Computed values

1. MgCuGe (space group P4/nmm): DFT-r2SCAN magnetic moment 0.00 μB/formula unit
2. Ba3Pd2 (space group R-3c, #167): DFT-r2SCAN magnetic moment 0.19 μB/formula unit